Computed values

[SOGGA] chalcopyrite CdSiAs2: unit cell volume (Z = 4) = 375.8 Å³
[r²SCAN] Au1 K1 O2 in Cmcm, no. 63: unit cell volume = 304.9 Å³, number of formula units Z = 4
[rev-vdW-DF2] Ge4 Pt1 in Ccce, no. 68: unit cell volume (20 atoms) = 376.2 Å³
[GGA-PBEsol] O4 Y2 in C2/m, no. 12: unit cell volume = 151.6 Å³, number of atoms in the cell = 12, volume per atom = 12.63 Å³
[r²SCAN] N1 O1 Ti3 in Imm2, no. 44: unit cell volume = 112.0 Å³, number of atoms in the cell = 10
[GGA-PBEsol] Al3 Cu8 Ga1 Nb4 in I4/mmm, no. 139: unit cell volume = 437.0 Å³, number of atoms in the cell = 32, volume per atom = 13.66 Å³
[r2SCAN+rVV10] As2 Ni5 in Ibam, no. 72: unit cell volume = 323.3 Å³, number of formula units Z = 4
[EAM (force field)] Fe1 Ni1 Pd1 in Amm2, no. 38: unit cell volume (Z = 4) = 151.7 Å³, volume per atom = 12.64 Å³
[LDA] wurtzite CdTe: unit cell volume (4 atoms) = 133.9 Å³
[PET-MAD-S 1.6 (machine-learned potential)] Cu1 In1 Zn1 Zr1 in F-43m, no. 216: unit cell volume (16 atoms) = 272.0 Å³
[r²SCAN] Ge1 Sn2 Te3 in P-3m1, no. 164: unit cell volume = 181.8 Å³, number of formula units Z = 1
[HSEsol] Br4 I2 Te1 Tl2 in I4/m, no. 87: unit cell volume (Z = 2) = 621.7 Å³